compound; space group; method; remark; result
SrWF6; R-3m; vdW-DF2; -; cell volume V (hexagonal axes, Z = 3) 348.4 Å³
MnCd3Se4; P-42m; HISS; -; "conventional cell volume 222.8 Å³; number of formula units Z 1"
ScSe2S; Cmcm; r2SCAN+rVV10; -; "cell volume 321.0 Å³; number of formula units Z 4"
In6Al3GaP2As8; C2; PBEsol; -; volume of the unit cell (40 atoms) 1015 Å³
Hg3STeSe; Cc; PET-MAD-S 1.6 (machine-learned potential); -; "unit cell volume 725.8 Å³; number of atoms in the cell 24; volume per atom 30.24 Å³"
B6P2AsSb3; P3m1; r²SCAN; -; "cell volume 182.1 Å³; number of formula units Z 1; volume per atom 15.17 Å³"
Li3CoMnO5; C2/m; r2SCAN+U; -; unit-cell volume (Z = 4) 324.4 Å³
stannite-type copper cobalt tin sulphide; -; HSE06; not the ground state; "cell volume 319.7 Å³; number of formula units Z 2"